compound & space group & method & magnetization [T] & spin polarization at EF [%] \\
\hline
monoclinic CoKS₃Ta & No. 11 & DFT-r2SCAN & 0.12 & -27 \\